## Nb8In [Fmmm]
r²SCAN results
volumetric mass density: 8.610 g cm⁻³
nearest-neighbor distance averaged over all atoms: 2.833 Å
length of lattice vector a: 4.677 Å
b-axis lattice constant: 9.936 Å
unit cell dimension c: 14.24 Å
⟨d⟩ from the In site to its 14 NNs: 3.072 Å

## Hf2Zr2P [P-3m1]
r²SCAN results
volumetric mass density: 8.790 g cm⁻³
nearest-neighbor distance averaged over all atoms: 2.796 Å
length of lattice vector a: 3.402 Å
unit cell dimension c: 10.75 Å
⟨d⟩ from the P site to its 6 NNs: 2.554 Å

## LiZrSe2 [I41/amd]
GGA-PBEsol results
volumetric mass density: 5.54 g cm⁻³
energy above the lowest-energy combination of other phases: 67 meV atom⁻¹
density of states at the Fermi level: 0.34 per eV per atom

## CsRb3Li2Sb2 [Pm]
r²SCAN results
volumetric mass density: 3.295 g cm⁻³
nearest-neighbor distance averaged over all atoms: 3.222 Å
length of lattice vector a: 6.950 Å
b-axis lattice constant: 6.557 Å
unit cell dimension c: 7.366 Å
cell angle beta (conventional cell): 103.8 degrees